Computed values

Crystal; Symmetry; Functional; Result
In2GaAl3P6; C222; PBEsol; conventional cell volume (24 atoms) 525.5 Å³
Cs4TiSnI12; R-3m; PBE; unit cell volume (hexagonal axes, 54 atoms) 2555 Å³
Sr3Zr2O7; I4/mmm; r2SCANh; "volume of the conventional unit cell 356.6 Å³; number of atoms in the cell 24; volume per atom 14.86 Å³"
V3MoSi2; Fmm2; HSE06; "cell volume 319.2 Å³; number of formula units Z 4; volume per atom 13.30 Å³"